Ti₄Si₂CN in P-3m1, trigonal | r²SCAN-L | near-Fermi-level density of states (DOS, window half-width ≈ 0.2 eV): 0.414 states/eV per atom
CsLiPu₂S₄ in Cmcm, orthorhombic | r²SCAN+rVV10 | ΔE to next VB (same spin): 0.23 eV
Co3TeO8 in R-3m | r²SCAN+rVV10 | barrier height for layer gliding: 2.05 meV/Å^2 | sliding energy barrier (higher value if there are two interlayer gaps): 2.05 meV/Å^2
KNaCe₂Se₄ in P2/m, monoclinic | r²SCAN+rVV10 | absolute value of eQV_zz/h at the sodium nucleus: 0.431 MHz | highest pure quadrupole resonance frequency of sodium: 0.223 MHz
SrPtMnGe₂ in I-4m2, tetragonal | LDA | net magnetic moment μ: 0.34 μB per atom
AmSn(PO₄)₂ in C2/m, monoclinic | r2SCAN | abs(m_spin) on Am (SOC): 6.18 μ_B | total spin magnetic moment with spin-orbit coupling: 6.82 μB per formula unit
t-ZrO₂, Taᵢ, in the growth that favours it most | r²SCAN with HSE06 band edges (remark: further charges may be stable) | formation energy ΔE_f with the Fermi level at the center of the bandgap: 0.29 eV
SbPS₄ in P-1, triclinic, N_{S}, site 2i at 0.45 0.08 0.7 | HSE06 (remark: further charges may be stable) | acceptor ionization energy (−/0): 0.43 eV | acceptor level (−/0) below E_c: 2.32 eV